Task: estimate the DFT-r2SCAN result for Ir₂Zr₂Ca₁₃ (I4/mmm, tetragonal) (wavelength: 633, thickness: 10).
Answer: mean absorption cross section per unit volume of a small sphere in water at wavelengths from 400 to 700 nm 48.7 μm² per μm³, mean absorption cross section per unit volume of a small sphere in water at wavelengths from 700 to 1350 nm 8.0 μm² per μm³ and average interband ε2 from 800 to 2500 nm 31.0